Calculated properties

1. CaMg2Au8 (C2/m): r²SCAN DOS at EF with SOC 0.24 per eV per atom
2. AlN (aluminum nitride), Zr substitutional on Al neighboring a Si substitutional on Al: HSE (remark: the host may rearrange around Si_Al–Zr_Al(-2); shallow levels aren't counted) most negative stable charge state -2 e
3. SrCaSn (Pnma): r2SCAN's bands fitted to HSE06's (with spin-orbit coupling) Eg used (HSE06+SOC) 0.64 eV
4. monoclinic hafnium oxide (P2₁/c), missing O atom neighboring a Ba substitutional on Hf: HSE E_bind for Ba(Hf)²⁻ + v(O)²⁺ -> (Ba(Hf)-v(O))⁰ (positive means attraction) 2.94 eV, E_bind for Ba(Hf)²⁻ + v(O)⁺ -> (Ba(Hf)-v(O))⁻ (positive means attraction) 1.90 eV, E_bind for Ba(Hf)²⁻ + v(O)⁰ -> (Ba(Hf)-v(O))²⁻ (positive means attraction) 0.77 eV, E_bind for Ba(Hf)²⁻ + v(O)⁻ -> (Ba(Hf)-v(O))³⁻ (positive means attraction) 0.51 eV
5. K3ScTa2O9 (P-3m1): MACE-MPA-0 (machine-learned potential) stiffness matrix element C44 78.76 GPa, Poisson's ratio (Hill) 0.266
6. SnBiAs (C2/m): r2SCAN+rVV10 mean Bader atomic volume of tin 25.1 Å³, mean Bader atomic volume of bismuth 32.3 Å³, mean Bader atomic volume of arsenic 28.8 Å³
7. Ni₄Sn₃Sb₉ (Cm): r²SCAN net spin moment 0.00 μB/atom
8. Ti2Ni-type Hf₂Co: r²SCAN formation energy from the elements -0.19 eV/atom
9. LaNiAl (Pnma): r²SCAN bandwidth of hyperbolic dispersion 0.00 eV, mean ε2 over 800–2500 nm (interband only, no Drude term) 43
10. Cu₂CdGeSe₄ (copper cadmium germanium selenide) (Pc): r²SCAN effective mass of holes at 5° to the ab-plane normal 0.52 m_0, hole effective mass along the b axis 1.1 m_0, valence-band hole effective mass at an angle of 5° to a 1.4 m_0
11. KGaSe₂ (C2/c), +0.8% biaxial strain in the (001) plane: r²SCAN lowest ω_opt(Γ) (< 0 if imaginary) 23.47 cm-1, average high-frequency dielectric constant 4.173, n_avg (long-wavelength limit, mean over directions) 2.043
12. Na₃BaEu₂BiSb₂ (Amm2): r2SCAN+rVV10 calculated smallest direct gap 0.30 eV, calculated SOC-corrected band gap 0.14 eV
13. La₂FeNiSi₄ (Amm2): r²SCAN mean Bader atomic volume of lanthanum 21.0 Å³, mean Bader atomic volume of iron 13.9 Å³, mean Bader atomic volume of nickel 14.4 Å³, mean Bader atomic volume of silicon 19.0 Å³
14. BaCrNiAs₂ (I4̄m2), at 12 GPa: SevenNet-l3i5 (machine-learned potential) (remark: doubtful: it relaxed to a cell whose proportions differ from the given one's by over 8%; without LO-TO splitting) top zone-centre optical mode 262 cm-1
15. SrSeO₃ (strontium selenite) (P2₁/m): an estimate of Ce³⁺'s light (r2SCAN+U ΔSCF and a learned potential's force constants, scaled to measurement) predicted energy of the 5d–4f luminescence of Ce³⁺ 3.47 eV
16. Zn₂HfO₄ (C2/m): r²SCAN Zn-projected mean phonon frequency 188 cm-1, Hf-projected mean phonon frequency 152 cm-1, O-projected mean phonon frequency 444 cm-1
17. Mg₂Rh₂In (Immm): r²SCAN mean Bader atomic volume of magnesium 6.2 Å³, mean Bader atomic volume of rhodium 27.7 Å³, mean Bader atomic volume of indium 21.0 Å³
18. Ba₂B₄Se₁₃ (P2₁/c), P substitutional on Se, site 4e at 0.04 0.15 0.84: r2SCAN with HSE06 band edges (remark: further charges may be stable) charge-state transition level (0/−) referenced to the VBM 0.82 eV, charge-state transition level (0/−) under the CBM 1.43 eV
19. Heusler Co₂MnGe: revPBE+D3 average volume per atom 11.3 Å³/atom
20. NaAl(PO4)F (C2/c): r²SCAN Al 3p orbital occupancy per atom 0.7, barycentre of the filled part of the Al 3p band referenced to the valence band edge Ev -5.71 eV, P 3p orbital occupancy per atom 1.1, barycentre of the filled part of the P 3p band referenced to the valence band edge Ev -5.27 eV, O 2p orbital occupancy per atom 5.1, barycentre of the filled part of the O 2p band referenced to the valence band edge Ev -2.81 eV
21. Nd₂Re₃B₆ (C2/c): r²SCAN (remark: 4f levels left out) calculated E_gap 0.00 eV
22. C₄H₁₂N₂O₉SU (C2/m): r2SCAN+rVV10 distance to the convex hull 292 meV per atom, E_coh 4.43 eV/atom, theoretical density 2.84 g cm⁻³, energy of formation including the spin-orbit interaction -0.872 eV/atom
23. WO₃ (tungsten trioxide) (P2₁/c), at 600 K: r²SCAN phonon thermal conductivity 4.5 W m⁻¹ K⁻¹, phonon thermal conductivity of the isotopically pure crystal 4.5 W m⁻¹ K⁻¹, κL at 100 nm grain size 4.1 W m⁻¹ K⁻¹, lattice contribution to the thermal diffusivity 1.6 mm²/s, constant-volume heat capacity 2.82 MJ/(m³ K), heat-capacity-weighted mean anharmonic linewidth relative to frequency (%) 3.9
24. LaCoGa5 (P4/mmm): MACE-MPA-0 (machine-learned potential) (remark: without LO-TO splitting) top zone-centre optical mode 217 cm-1